First-principles data

According to HSE06, Cu₂TeSe₃ (space group P6₃cm, No. 185) has a theoretical bandgap energy of 1.2 eV.